Computed values

r2SCAN+U+rVV10 gives KBiVCl6 (P-31c, trigonal) a 3p-projected electron count per K site in the occupied bands of 6.0, a K 3p-band center vs. VBM (occupied states) of -13.27 eV, a 6s-projected electron count per Bi site in the occupied bands of 2.0, a Bi 6s-band center vs. VBM (occupied states) of -10.51 eV, a 6p-projected electron count per Bi site in the occupied bands of 1.8 and a 3d-projected electron count per V site in the occupied bands of 3.6. r2SCAN+rVV10 gives RbHoSe2 (R-3m, rhombohedral) (at a temperature of 600 K) an ω at 50% κph accumulation of 51 cm-1 and an ω at 90% κph accumulation of 103 cm-1. r2SCAN meta-GGA gives Sc8As3NS3 (R-3m) a L* value of 62, a color coordinate a* of -1, a CIELAB b* of -3 and a CIE 1976 a,b chroma of 3. r2SCAN meta-GGA gives TiFe4Si3 (P4/mmm, tetragonal) (at a temperature of 300 K) an a-axis phonon thermal conductivity κph of 44 W/(m·K), a lattice thermal conductivity along the b axis of 44 W/(m·K) and a κ_lat (c axis) of 40 W/(m·K). rVV10 predicts that a 2D slab of SbAt3 (R-3, rhombohedral) (1 layer thick) has an energy of cleavage of 0.3 J m-2. DFT (PBEsol) gives Sr3V2O8 (R-3m) (-1.2% biaxial strain in the (0001) plane) a lowest Γ-point phonon frequency excluding acoustic modes (imaginary reported as negative) of -68.69 cm-1, an average electronic part of the relative permittivity of 3.954, a polarization-averaged long-wavelength refractive index of 1.988 and a birefringence Δn (ne − no) of 0.010. r2SCAN meta-GGA gives CsLiSeO4 (P31c, trigonal) a 5p-projected electron count per Cs site in the occupied bands of 6.0, a Cs 5p-band center vs. VBM (occupied states) of -5.57 eV, a 4p-projected electron count per Se site in the occupied bands of 1.4, a Se 4p-band center vs. VBM (occupied states) of -4.99 eV, a 2p-projected electron count per O site in the occupied bands of 5.0 and an O 2p-band center vs. VBM (occupied states) of -1.83 eV. HSE06 hybrid DFT predicts that Sr2GaVO6 (Fm-3m) has an optical permittivity ε_opt of 5.10, an index of refraction of 2.26, a refractive index anisotropy (Δn) of 0.000, a sub-bandgap reflectance of 0.149 and an αel of 15.7 Å³ per formula unit. HSE06 hybrid DFT predicts that HfFeIrIn (F-43m, cubic) ((110) biaxial strain, ε = -1.2%) has an energy relative to the unstrained structure of 6.279 meV per atom and an average in-plane stress (σxx + σyy)/2 (tensile > 0) of -5.380 GPa. r2SCAN meta-GGA predicts that YCo4B (P6/mmm, hexagonal) has a u_rms of Y along c at 298 K of 0.075 angstrom, a square root of the mean-square displacement (MSD) of Y along an axis normal to c at 298 K of 0.079 angstrom, a u_rms of Co along c at 298 K of 0.068 angstrom, a square root of the mean-square displacement (MSD) of Co along an axis normal to c at 298 K of 0.072 angstrom, a u_rms of B along c at 298 K of 0.068 angstrom and a square root of the mean-square displacement (MSD) of B along an axis normal to c at 298 K of 0.078 angstrom. r2SCAN meta-GGA predicts that CrFe2Rh (Pmm2, orthorhombic) has an optical reflectivity R at 450 nm of 59 %, an optical reflectivity R at 550 nm of 61 %, an optical reflectivity R at 633 nm of 61 % and an optical reflectivity R at 650 nm of 61 %. r2SCAN+U gives NiCrF6 (R-3, rhombohedral) (at a temperature of 600 K) a lattice component of thermal conductivity (κl) of 3.8 W/(m·K), a lattice thermal conductivity κ_pure of isotopically pure material of 3.8 W/(m·K), a polycrystalline lattice thermal conductivity (100 nm grain size) of 3.3 W/(m·K), a phonon thermal diffusivity of 1.1 mm²/s, a volumetric specific heat at constant volume of 3.34 MJ/(m³ K) and a heat-capacity-weighted relative anharmonic linewidth (% of phonon frequency) of 5.4.